formula	symmetry	theory	magnetisation [T]	spin polarisation at Fermi level [%]
tetragonal RhCoY2B2N2	P-4m2, No. 115	r²SCAN	0.020	-27
tetragonal Al2MnV3	P4mm, No. 99	r²SCAN	0.062	32